DFT results

* YLuIn2O6 [P-3m1]: HSE06 hybrid DFT cell volume (Z = 1) 139.7 Å³, volume per atom 13.97 Å³
* SrAgAs [P63/mmc]: r2SCAN meta-GGA cell volume V 149.3 Å³, number of atoms in the cell 6
* Hg3Zn5S7Se [P3m1]: r2SCAN meta-GGA unit cell volume (16 atoms) 355.9 Å³
* cubic CuAuZnAl [F$\bar{4}$3m, no. 216]: r2SCAN meta-GGA unit-cell volume 228.8 Å³, number of formula units Z 4, volume per atom 14.30 Å³